DFT results

At the r2SCAN level, strontium nickel germanide (SrNi2Ge) (P6_3/mmc) shows a nearest neighbours (Ni–Ge) of 2.39 Å and a nearest neighbours (Sr–Ni) of 2.97 Å.
According to r2SCAN+rVV10 with HSE06 band edges, interstitial S in thallium bismuth sulfide (TlBiS2) (R-3m) (growth conditions giving the lowest defect formation energy) has a formation energy with Fermi level at valence band top (charge +4) of 1.66 eV, a formation energy with Fermi level at valence band top (charge +3) of 1.83 eV, a formation energy with Fermi level at valence band top (charge +2) of 1.55 eV, a formation energy with Fermi level at valence band top (charge +1) of 1.35 eV, a formation energy with Fermi level at valence band top (charge 0) of 1.02 eV and a formation energy with Fermi level at valence band top (charge -1) of 2.20 eV.
According to r2SCAN+U, PdCrSbO6 (P4_2nm) has a highest phonon frequency of 774 cm-1, a mean phonon frequency of 416 cm-1, a Debye temperature of the mean phonon frequency of 798 K, a widest phonon gap of 128 cm-1, a zero point energy of 77.4 meV/atom and an isochoric specific heat at 298 K of 0.423 J/(g K).
According to r2SCAN shifted to the HSE06 gap + SOC, CsK3Cd2Pb2 intermetallic (Pm) has a calculated onset above band gap of 0.37 eV, an onset of direct absorption at 10 per μm of 1.26 eV, a direct absorption at 589 nm of 63 per μm and an efficiency of an ideal solar cell 0.5 μm thick by direct absorption of 3.3 %.
At the r2SCAN+rVV10 level, cesium platinum vanadium sulfide (Cs2PtVS4) (Fddd) shows an electrons per atom (filled shells, Cs 5p) of 6.0, a band centre from the valence band top (filled shells, Cs 5p) of -8.57 eV, an electrons per atom (filled shells, Pt 5d) of 8.6, a band centre from the valence band top (filled shells, Pt 5d) of -3.34 eV, an electrons per atom (filled shells, V 3d) of 3.8 and a band centre from the valence band top (filled shells, V 3d) of -2.85 eV.
According to r2SCAN, Na3P3O6N3H3·H2O (C2) has a static dielectric constant of 6.
According to r2SCAN, Ba2CuGe2O7 (P-421m) has a bulk over shear modulus of 2.38, a longitudinal sound speed of 5.06 km/s, a transverse sound speed of 2.63 km/s, a mean sound speed of 2.94 km/s, a Debye temperature of 345 K and a minimum lattice thermal conductivity of 0.89 W/(m K).
At the r2SCAN level, scandium cobalt germanide (Sc3Co2Ge7) (Cmmm) shows a nearest neighbours (Co–Ge) of 2.23 Å and a nearest neighbours (Sc–Ge) of 2.87 Å.
According to r2SCAN+rVV10, Cs2TeS2 (Cmc2_1) has a hole mass (along a) of 2.8 m_e, a hole mass (along b) of 2.9 m_e and a hole mass (along c) of 2.9 m_e.
According to r2SCAN, Ti3CoBe8 intermetallic (R3m) has a mean Bader basin volume (Ti) of 10.7 Å³, a mean Bader basin volume (Co) of 16.4 Å³ and a mean Bader basin volume (Be) of 8.3 Å³.
According to HSE06, the (101) surface of Zr8Au (I4/mmm) (11.6 Å film) has a work function of 3.5 eV.
At the r2SCAN level, scandium aluminum fluoride (ScAlF6) (Fm-3m) shows an electrons per atom (filled shells, Sc 3d) of 1.0, a band centre from the valence band top (filled shells, Sc 3d) of -2.42 eV, an electrons per atom (filled shells, Al 3p) of 0.5, a band centre from the valence band top (filled shells, Al 3p) of -3.16 eV, an electrons per atom (filled shells, F 2p) of 5.6 and a band centre from the valence band top (filled shells, F 2p) of -1.69 eV.
At the r2SCAN level, NiAl2 intermetallic (I4/mmm) shows a wavelength (dip in reflectance) of 480 nm and a reflectance (dip in reflectance) of 32 %.
At the r2SCAN+rVV10 level, strontium tantalum sulfide (SrTa2S6) (C2/m) shows an energy above hull of 101 meV/atom, a cohesive energy of 5.42 eV/atom, a density of 4.68 g/cm³ and a formation energy with spin-orbit coupling of -1.299 eV/atom.
At the G0W0@r2SCAN (with r2SCAN's spin-orbit coupling added) level, lithium tantalum oxide (LiTaO2) (P6_3/mmc) shows a calculated least direct gap by G0W0 with spin-orbit coupling of 2.62 eV and a calculated excess of the least direct gap over the band gap by G0W0 with spin-orbit coupling of 0.00 eV.
At the r2SCAN+rVV10 level, SrTeSe3 (Pnma) shows a mean Bader basin volume (Sr) of 19.4 Å³, a mean Bader basin volume (Te) of 22.8 Å³ and a mean Bader basin volume (Se) of 30.8 Å³.